TlIn3SbBi3 (Amm2) by DFT-PBE -> unit cell volume (16 atoms) 494.9 Å³, volume per atom 30.93 Å³